DFT results

Q: What does r2SCAN give for trigonal In2B4As3Sb3 [P3m1]?
A: The conventional cell volume is 246.5 Å³ and the number of formula units Z is 1.

Task: estimate the r2SCAN result for LiScPdGe [P-43m].
Answer: unit cell volume (16 atoms) 261.2 Å³

Task: estimate the PET-OMat-S (machine-learned potential) result for Mn2NiAu [P4/mmm].
Answer: unit-cell volume (4 atoms) 57.02 Å³

Q: What does PBEsol give for monoclinic ZrMoO4 [P21]?
A: The conventional cell volume is 130.7 Å³, the number of formula units Z is 2 and the volume per atom is 10.89 Å³.

Q: What does r2SCAN give for rhombohedral NaSn6As7 [R-3]?
A: The volume of the unit cell (hexagonal axes, Z = 3) is 992.5 Å³.

Q: What does MS1 give for monoclinic Sr6Si2SO [C2/m]?
A: The unit cell volume (Z = 2) is 602.7 Å³.

Task: estimate the r2SCAN+D3(BJ) result for tetragonal Y3Pd2 [P4/mbm].
Answer: conventional cell volume (10 atoms) 236.6 Å³

Q: What does PET-MAD-S 1.6+D3(BJ) (machine-learned potential) give for InGa2As2Sb [P3m1]?
A: The cell volume V (Z = 1) is 157.3 Å³.

Q: What does r2SCAN+rVV10 give for cubic In3GaP4 [P-43m]?
A: The unit cell volume is 192.3 Å³ and the number of formula units Z is 1.

Task: estimate the PET-OMAD-S (machine-learned potential) result for monoclinic ScInAlN3 [Cc].
Answer: unit cell volume (24 atoms) 315.7 Å³

Task: estimate the PBEsol result for tetragonal CeIrAl4Ga2 [P4/mmm].
Answer: volume of the conventional unit cell 144.3 Å³, number of atoms in the cell 8 and volume per atom 18.03 Å³

Q: What does r2SCAN+rVV10 give for Cu2ZrO4 [I41/a]?
A: The cell volume (28 atoms) is 282.2 Å³.

Task: estimate the PBEsol result for cubic GdPd3B [Pm-3m] (remark: doubtful).
Answer: unit cell volume 78.17 Å³ and number of formula units Z 1

Q: What does WC give for tetragonal AuIn [P4/nmm]?
A: The volume of the unit cell (4 atoms) is 83.38 Å³.

Task: estimate the r2SCAN+rVV10 result for Rb3UTe4 [P2/c].
Answer: unit-cell volume (16 atoms) 673.4 Å³ and volume per atom 42.09 Å³

Task: estimate the PBEsol result for monoclinic Mg2CdO3 [C2/c].
Answer: conventional cell volume (24 atoms) 256.2 Å³

Task: estimate the vdW-DF2 result for Fe2Co [Cmmm].
Answer: volume of the unit cell (12 atoms) 146.8 Å³ and volume per atom 12.23 Å³

Task: estimate the r2SCAN+U result for orthorhombic Ru2VO4F2 [Pmn21].
Answer: conventional cell volume (18 atoms) 196.9 Å³ and volume per atom 10.94 Å³

Q: What does rev-vdW-DF2 give for monoclinic WMoO6 [P21/m]?
A: The volume of the unit cell is 203.8 Å³ and the number of formula units Z is 2.

Task: estimate the PBEsol result for rhombohedral Pt2CuZn [R-3m].
Answer: cell volume V (hexagonal axes, Z = 3) 165.9 Å³

Task: estimate the HSE06 result for orthorhombic Sr3Pd3GaSn2 [Amm2].
Answer: volume of the conventional unit cell 432.2 Å³ and number of atoms in the cell 18

Q: What does PBEsol give for ZrTi6Si4 [R-3m]?
A: The volume of the unit cell (hexagonal axes, 33 atoms) is 513.0 Å³ and the volume per atom is 15.55 Å³.

Task: estimate the r2SCAN result for orthorhombic Ti5Ga [Cmmm].
Answer: cell volume V (12 atoms) 198.7 Å³ and volume per atom 16.56 Å³

Task: estimate the PBE+D3(BJ) result for WReS2Se2 [Pm].
Answer: cell volume 220.4 Å³, number of atoms in the cell 12 and volume per atom 18.37 Å³